DFT results

When triclinic C<sub>13</sub>H<sub>17</sub>Cl<sub>2</sub>N<sub>5</sub>O<sub>2</sub>Pt in P-1 is calculated with rVV10, the volume of the unit cell (80 atoms) is 836.5 Å³.

When CaIrPtSi2 in P4/nmm is calculated with HSE12s, the volume of the unit cell (10 atoms) is 168.5 Å³.

When Sc3HfAg4 in P4/mmm is calculated with PBEsol, the volume of the unit cell is 153.9 Å³ and the number of atoms in the cell is 8.

When TeGeO4 in Cmmm is calculated with SevenNet-0 (machine-learned potential), the volume of the unit cell is 146.2 Å³, the number of formula units Z is 2 and the volume per atom is 12.18 Å³.

When monoclinic Au<sub>3</sub>GaSbBi in P2<sub>1</sub>/m is calculated with MACE-MPA-0 (machine-learned potential), the volume of the unit cell (12 atoms) is 274.2 Å³.

We ran r2SCAN+rVV10 on tetragonal SiS<sub>2</sub> in I-42d and found that its volume of the unit cell (Z = 4) is 259.7 Å³.

When monoclinic Ti<sub>8</sub>ON<sub>3</sub> in C2/m is calculated with r2SCAN, the volume of the unit cell is 294.5 Å³ and the number of formula units Z is 2.

We ran WC on double perovskite Sr<sub>2</sub>AlTaO<sub>6</sub> in Fm-3m and found that its volume of the unit cell (40 atoms) is 471.9 Å³.

When Ac4Co3FeO12 in P-1 is calculated with r2SCAN+U, the volume of the unit cell is 241.8 Å³, the number of atoms in the cell is 20 and the volume per atom is 12.09 Å³.

When orthorhombic PbAu<sub>2</sub>SiS<sub>4</sub> in I222 is calculated with HSE06, the volume of the unit cell (16 atoms) is 405.3 Å³ and the volume per atom is 25.33 Å³.

We ran LDA on ZrNbCSn in P-3m1 and found that its volume of the unit cell is 130.7 Å³ and its number of formula units Z is 2.

We ran PBEsol on orthorhombic YCu<sub>2</sub>BiO<sub>2</sub>Se<sub>2</sub> in Cmm2 and found that its volume of the unit cell is 782.2 Å³ and its number of formula units Z is 6.

We ran OFR2 on klockmannite CuSe and found that its volume of the unit cell is 233.9 Å³, its number of formula units Z is 6 and its volume per atom is 19.49 Å³.

When monoclinic Zr<sub>3</sub>S in Cm is calculated with r2SCAN, the volume of the unit cell (56 atoms) is 1126 Å³.

When TaRu3 in I4/mmm is calculated with r2SCAN+SOC, the volume of the unit cell is 116.4 Å³ and the number of formula units Z is 2.

We ran HSE12s on tetragonal Ba<sub>2</sub>Mo<sub>2</sub>CO<sub>5</sub> in P4/mmm and found that its volume of the unit cell (Z = 1) is 130.7 Å³.

When LaYNi10 in Pmmm is calculated with r2SCAN, the volume of the unit cell (Z = 1) is 163.4 Å³.

We ran r2SCAN on Ca2HfPbO6 in P21/c and found that its volume of the unit cell is 262.8 Å³ and its number of atoms in the cell is 20.

When B1 KH is calculated with PET-OMAD-S (machine-learned potential), the volume of the unit cell is 176.2 Å³ and the number of atoms in the cell is 8.

We ran r2SCAN+U on RbK2Ni2F7 in I4/mmm and found that its volume of the unit cell (24 atoms) is 346.6 Å³.

When hexagonal LaIr<sub>3</sub>B<sub>2</sub> in P6/mmm is calculated with r2SCAN, the volume of the unit cell is 83.31 Å³ and the number of formula units Z is 1.

When orthorhombic Fr<sub>3</sub>NaBrCl<sub>3</sub> in Amm2 is calculated with PBEsol, the volume of the unit cell (Z = 2) is 630.8 Å³.

We ran r2SCAN+rVV10 on trigonal RbTi<sub>6</sub>Cl<sub>7</sub> in P3 and found that its volume of the unit cell is 308.6 Å³, its number of formula units Z is 1 and its volume per atom is 22.04 Å³.

We ran vdW-DF3-opt1 on tetragonal PtZnC<sub>4</sub>N<sub>4</sub> in P4<sub>2</sub>/mcm and found that its volume of the unit cell is 378.9 Å³, its number of formula units Z is 2 and its volume per atom is 18.94 Å³.

When BaIClF in I4/mmm is calculated with r2SCAN, the volume of the unit cell is 545.3 Å³ and the number of atoms in the cell is 16.

When tetragonal AgSbS<sub>2</sub> in P4mm is calculated with r2SCAN, the volume of the unit cell (Z = 1) is 88.53 Å³.

We ran PBEsol on monoclinic SnPO<sub>3</sub>F in Cc and found that its volume of the unit cell is 424.6 Å³ and its number of formula units Z is 4.

We ran r2SCAN on ZrNi2Cu3 in P6/mmm and found that its volume of the unit cell is 78.65 Å³ and its number of formula units Z is 1.

We ran r2SCAN on Cu2CdGeSe4 in Fmm2 and found that its volume of the unit cell (Z = 4) is 739.7 Å³.

We ran LDA on trigonal ZrTaTe<sub>4</sub> in P-3m1 and found that its volume of the unit cell is 155.1 Å³ and its number of atoms in the cell is 6.

When K2NiF4-type Ca<sub>2</sub>SiO<sub>4</sub> in I4/mmm is calculated with PBEsol, the volume of the unit cell (Z = 2) is 147.3 Å³.

We ran SevenNet-l3i5 (machine-learned potential) on orthorhombic Cd<sub>3</sub>Zn<sub>2</sub>Se<sub>2</sub>S<sub>2</sub>Te in Imm2 and found that its volume of the unit cell is 536.5 Å³, its number of formula units Z is 2 and its volume per atom is 26.83 Å³.